Calculated properties

MgP4 (magnesium tetraphosphide) in P2_1/c, no. 14, Si_{P}, crystallographic site 4e, x/a = 0.4, y/b = 0.61, z/c = 0.1; r2SCAN with HSE06 band edges; unpaired-spin count for q = 0: 1; unpaired-spin count for q = -1: 0.00
K2MnU2S6 in C2/m, no. 12; r2SCAN+rVV10; calculated VBM–CBM gap: 0.0 eV
LiNbRhAl in F-43m, no. 216; rSCAN; calculated VBM–CBM gap: 0.3 eV
RbPdAsS4 in I4/mcm; r2SCAN+rVV10; average volume of rubidium atoms by Bader partitioning: 27.1 Å^3; average volume of palladium atoms by Bader partitioning: 23.2 Å^3; average volume of arsenic atoms by Bader partitioning: 14.6 Å^3; average volume of sulfur atoms by Bader partitioning: 31.4 Å^3
C8H6CuN8 in C2/c, no. 15; r2SCAN+rVV10; μ_0M_s: 0.042 T
Ni(O2)F in C2221; r2SCAN+U; width of the photon-energy range with hyperbolic dispersion: 0.53 eV; mean ε2 over 800–2500 nm (interband only, no Drude term): 12
Sb2Te (0001)/CuCl (110) interface; r2SCAN+rVV10 (remark: this method failed a lab check: work of separation); interfacial work of separation: 0.28 J/m²
Ca2YAu6 in C2/m, no. 12; DFT-r2SCAN; volume-normalized absorption cross section of a small nanosphere in water (400–700 nm): 23 μm²/μm³; volume-normalized absorption cross section of a small nanosphere in water (700–1350 nm): 6.0 μm²/μm³
MnFeZn4 in Immm, no. 71; DFT-PBEsol (remark: without LO-TO splitting); highest optical phonon frequency at Γ: 262 cm^-1
cubic yttria, Al_{Y}, Wyckoff position 8a (0, 0, 0); r2SCAN with HSE06 band edges (remark: further charges may be stable); ZPL energy for electron capture by the +1 charge state: 4.58 eV; reorganisation energy λ for electron capture by a centre of charge +1: 1.35 eV; average phonon energy ⟨ħω⟩ for electron trapping at a defect of charge +1: 57 meV; Huang–Rhys factor S (lower bound, electron capture, q = +1): 23.7; classical CC-diagram barrier to nonradiative electron trapping by a defect of charge +1: 1.92 eV; peak photon energy emitted if electron capture by the +1 charge state is radiative: 3.22 eV
KZn2F5 in Immm, no. 71; DFT-r2SCAN; crystal density: 4.603 g cm⁻³; mean distance to the closest neighbouring atom: 2.142 Å; a: 3.241 Å; length of lattice vector b: 5.304 Å; c lattice constant: 11.12 Å; average nearest-neighbor distance at the 7-coordinate Zn site: 2.115 Å
Zr3O3N2 in Cmcm, interstitial O, in the growth that favours it most; r2SCAN with HSE06 band edges; E_f(q = -2, EF = E_VBM): 7.22 eV